When Nb4B2SnTe [P-6m2, #187] (uniaxial strain ∥ [11-20]: +2.4%) is calculated with DFT (PBEsol), the volume is 16.4 Å^3/atom. When CaNi2TeO6 [R3, #146] is calculated with r²SCAN+U, the energy above hull (E_hull) is 18 meV atom⁻¹, the crystallographic density Dx is 5.52 g/cm3 and the ΔEf with SOC is -1.728 eV/atom. We ran hybrid DFT (HSE06) on HgBeS2 [I-42d, #122] and found that its calculated band-gap energy is 2.49 eV. We ran DFT (PBEsol) on the Li(Al) defect in NiAl2O4 (nickel aluminate) [I41/amd, #141] (1 out of 8) (remark: doubtful) and found that its energy of substitution is 3.57 eV.